Simulation summary

Au-Cu-In-Sn compound AuCu$_{4}$InSn$_{2}$ (Pmm2)
functional: DFT-r2SCAN
remark: doubtful: the cell and its end members may not have kept one structure
ΔH$_{mix}$ relative to AuCu$_{4}$Sn$_{3}$ (Pmm2) and AuCu$_{4}$In$_{3}$ (Pmm2): 5.470 meV per atom